First-principles data

AlNb12Sn3 (Pmmm) was studied in DFT-r2SCAN, where its absorptive part of the interband relative permittivity at 0.5 eV equals 91, its absorptive part of the interband relative permittivity at 0.75 eV equals 53, its absorptive part of the interband relative permittivity at 1 eV equals 34, its absorptive part of the interband relative permittivity at 1.25 eV equals 38, its absorptive part of the interband relative permittivity at 1.5 eV equals 32 and its absorptive part of the interband relative permittivity at 2 eV equals 26.
AlO3Sr (Pm-3m) was studied in WC, where its near-Fermi-level density of states (DOS, window half-width ≈ 0.2 eV) equals 0.775 states/eV per atom.